W0.75Zr0.25S2 [R3m, No. 160], random solid solution / r²SCAN+rVV10 / cell volume per atom 19.0 Å³ per atom
cubic Fe16MnSi8Ti7 [Fm-3m, No. 225] / r2SCAN / modulus of elasticity in shear 167 GPa / modulus of elasticity 410 GPa
columbite-type O6V2Zn(010) surface, top layer 2 O, then 4 O, from the bulk band edges / HSE06 / E_vac − E_CBM 5.85 eV
orthorhombic AsBePSn [I212121, No. 24], oxygen atom occupying a phosphorus lattice site, under the most favorable growth conditions for the defect / r²SCAN with HSE06 band edges (remark: further charges may be stable) / defect formation energy E^f for a mid-gap Fermi level 3.06 eV
monoclinic BiRuS [P21/c, No. 14] / r2SCAN / rms vibrational amplitude of Bi in the a direction at 298 K 0.065 Å / rms displacement of Bi along the b axis at 298 K 0.063 Å / r.m.s. amplitude of thermal vibration of Bi along the c-axis at T = 298 K 0.065 Å / rms vibrational amplitude of Ru in the a direction at 298 K 0.057 Å / rms displacement of Ru along the b axis at 298 K 0.057 Å / r.m.s. amplitude of thermal vibration of Ru along the c-axis at T = 298 K 0.057 Å
SeOClF [Pca21] / at 0 K, r²SCAN+D4 / largest clamped electro-optic coefficient 13.20 pm/V / largest product of refractive index cubed and clamped Pockels coefficient 68.2 pm/V / best-direction ratio of clamped n³r to the dielectric constant along the field 13.87 pm/V
TbScSe2 [P-3m1] / r2SCAN / E_form -1.89 eV atom⁻¹
orthorhombic B4CrSm [Pbam, No. 55] / r2SCAN / E_form -0.64 eV atom⁻¹